1. Al2 As2 Cs2 O7(010) slab (space group Imm2, No. 44), top layer a half-occupied layer of Cs$_2$O, then AlO: r²SCAN outer atoms move out from slab middle (O) -0.16 Å, outer atoms move out from slab middle (Cs) 0.07 Å